Computed values

## Ag$_{2}$SnTeS$_{2}$ (Imm2), substitutional N on the S site (N$_\text{S}$), growth conditions giving the lowest defect formation energy
r2SCAN+rVV10 with HSE06 band edges results
formation energy for E$_{F}$ in the middle of the band gap: 3.49 eV

## PbLaO$_{2}$Cl (P2$_{1}$/m)
r2SCAN results
atomic volume: 23 Å3/atom